First-principles data

With DFT (r2SCAN), we obtain for Y<sub>2</sub>Rh<sub>5</sub>B<sub>2</sub> (R-3m) (spin polarisation off) a formation energy from the elements of -0.80 eV/atom.
With DFT (r2SCAN), we obtain for Sr<sub>3</sub>Os<sub>2</sub>Tc<sub>2</sub>O<sub>12</sub> (R32) a calculated band gap E<sub>g</sub> of 0.87 eV.
With DFT (r2SCAN), we obtain for LaHfTa<sub>5</sub>Mo<sub>3</sub> (Cmcm) a formation energy from the elements of -0.08 eV/atom.
Calculations on LaCoIn<sub>5</sub> (P4/mmm) with DFT-PBEsol yield an e-ph-limited resistivity at room temperature, minimised over current direction of 12.08 μΩ-cm, a ρ<sub>max</sub>/ρ<sub>min</sub> over crystal directions of 1.66, a phonon-limited electrical resistivity at 77 K from the Ziman formula of 2.63 μΩ-cm, a relative temperature coefficient of the electron-phonon resistivity, d(ln ρ)/dT, at room temperature of 0.35 % per K, an electron momentum relaxation time at room temperature (Drude model) of 19.4 fs and an unscreened plasma energy ħω_p calculated with the PBEsol functional of 4.25 eV.
Calculations on TiIr2Si2 (P-3m1) with DFT (r2SCAN) yield a calculated band gap E<sub>g</sub> of 0.00 eV.
With PBE+D3, we obtain for PbMg<sub>2</sub>N<sub>2</sub> (P-3m1) (lattice fixed to that of CaMg<sub>2</sub>N<sub>2</sub>) (remark: doubtful: the gap is so narrow that the bands may be crossed or inverted) a calculated min. direct gap of 0.115 eV.
With DFT (r2SCAN), we obtain for LaIrS<sub>3</sub> (Cmcm) an electronic part of the relative permittivity at the r²SCAN level of 12.09.
With DFT-PBEsol, we obtain for fluorite-type NbH<sub>2</sub> (Fm-3m) (remark: without LO-TO splitting) a top zone-centre optical mode of 1300 1/cm.
With r2SCAN+rVV10, we obtain for CsYSCl<sub>2</sub> (P4/mmm) a mass per unit volume of 3.58 g/cm³, an E<sub>hull</sub> (compound itself excluded from the hull) of 110 meV atom⁻¹ and a cohesive energy of 4.57 eV/atom.
With DFT (r2SCAN), we obtain for rhombohedral PbZrO<sub>3</sub> (R3m) a formation energy from the elements of -2.71 eV/atom.
Calculations on LiGe2N3 (Cmc21) with DFT (r2SCAN) yield a net magnetization of 0.00 μ_B/atom.
With PET-OMAD-S (machine-learned potential), we obtain for perovskite-type LuRh<sub>3</sub>B a Hill shear modulus of 73.19 GPa, a Young's modulus (Voigt–Reuss–Hill average) of 194.3 GPa, an elastic stiffness constant C<sub>11</sub> of 328.5 GPa, an elastic stiffness constant C<sub>12</sub> of 116.8 GPa, an elastic stiffness constant C<sub>44</sub> of 56.96 GPa and a Voigt-Reuss-Hill Poisson ratio ν<sub>VRH</sub> of 0.327.